Task: estimate the DFT (r2SCAN) result for Ba3MgRe2O9 (P-3m1).
Answer: distance to the next valence band of its spin 0.00 eV

Task: estimate the r²SCAN+U result for KMo2(P2O7)2 (P-1).
Answer: distance to the next valence band of its spin 0.27 eV

Task: estimate the r²SCAN+U result for CsUBr5 (C2/c).
Answer: distance to the next valence band of its spin 0.01 eV

Task: estimate the DFT (r2SCAN) result for Gd2MoO3(SeO3)3 (P-1).
Answer: distance to the next valence band of its spin 0.02 eV

Q: What does r²SCAN+U give for Sr4MnRuO8 (Cmmm)?
A: The distance to the next valence band of its spin is 1.27 eV.

Q: What does r²SCAN+rVV10 give for Ba3MnUS6 (R-3c)?
A: The distance to the next valence band of its spin is 0.13 eV.

Q: What does r²SCAN+U give for Na3Fe5O9 (C2/c)?
A: The distance to the next valence band of its spin is 0.12 eV.

Task: estimate the r²SCAN+U result for TlZnMoF6 (Imma).
Answer: distance to the next valence band of its spin 0.00 eV